DFT results

Within r²SCAN, Ca1 N6 Re2 Sr3 (No. 164) is found to have a NN Re–N separation of 1.78 angstrom, a NN Ca–N separation of 2.40 angstrom and a NN Sr–N separation of 2.60 angstrom. K2AuBi (Cmcm) was studied in r2SCAN+rVV10, where its formation enthalpy equals -0.49 eV per atom. Fe2 Sc1 Ta1 (No. 225) was studied in r²SCAN, where its volume scaling exponent of the magnetic moment equals 10.1 and its B equals 121 GPa. Ge1 Rb1 Sc1 Se3 (No. 11) was studied in r2SCAN+rVV10, where its energy separation between the two highest valence bands equals 0.51 eV. Within GGA-PBEsol, InAlNSb (P3m1) (remark: doubtful) is found to have a mean Fermi speed of 4.006 10⁵ m/s. Ag1 Fr1 P1 S3 (No. 12) was studied in r2SCAN + SOC, where its r²SCAN bandgap including SOC equals 2.40 eV. Within HSE, the (010) facet of Mg1 Pt2 Si2 (No. 12) (6.8 Å slab) is found to have a calculated energy band gap of 0.00 eV. Ba1 Cu4 Fe1 La4 O13 (No. 83) was studied in r2SCAN+U, where its u_rms,∥c(Ba, 298 K) equals 0.102 angstrom, its 298 K rms displacement ⟨u_⊥c²⟩^(1/2) of barium atoms equals 0.089 angstrom, its u_rms,∥c(La, 298 K) equals 0.068 angstrom, its 298 K rms displacement ⟨u_⊥c²⟩^(1/2) of lanthanum atoms equals 0.078 angstrom, its u_rms,∥c(Cu, 298 K) equals 0.060 angstrom and its 298 K rms displacement ⟨u_⊥c²⟩^(1/2) of copper atoms equals 0.072 angstrom. Within r²SCAN, Cu1 Ge2 La1 Pd1 (No. 119) is found to have a phonon energy ħω below which 50% of the resistivity ρ(77 K) arises of 10 meV. Ge1 Mg1 O3 (No. 155) was studied in r2SCAN+rVV10, where its conduction-band effective mass equals 0.33 m_e. Within GGA-PBEsol, FePdPt2 (P4/mmm) is found to have a compression modulus of 237 GPa. Within r2SCAN+U and HSE06, Cu3Fe4V6O24 (P1) (remark: signs depend on the cell's orientation) is found to have a piezoelectric constant e21 of -0.04 C m⁻², a piezoelectric constant e22 of 0.05 C m⁻², a piezoelectric constant e23 of 0.05 C m⁻², a piezoelectric constant e24 of 0.10 C m⁻², a piezoelectric constant e25 of -0.04 C m⁻² and a piezoelectric constant e26 of -0.07 C m⁻². Within r2SCAN+rVV10, CoSi2 (111)/monoclinic BiVO4 (110) (remark: this method failed a lab check: work of separation) is found to have an ideal work of separation of 1.04 J/m2. melt-quenched amorphous Ti20.3Zr13O66.7 was studied in r2SCAN+rVV10 (remark: a learned potential made the glass; this method failed its lab check; its conductivities tend to be low), where its κAF at 300 K equals 1.12 W/m·K and its coefficient of thermal diffusivity at 300 K equals 0.430 mm²/s. Within HSE06 + SOC, Cd3 Se1 Te2 (No. 9) is found to have an undoped Seebeck coefficient along the best-conducting direction at 900 K of -456 uV/K, an intrinsic S at T = 900 K along the principal axis with the second-largest σ of -501 uV/K and an intrinsic Seebeck coefficient along the least conductive principal axis at 900 K of -507 uV/K. O3 Pb1 Zr1 (No. 32) was studied in r²SCAN, where its NN Zr–O separation equals 2.03 angstrom and its NN Pb–O separation equals 2.33 angstrom.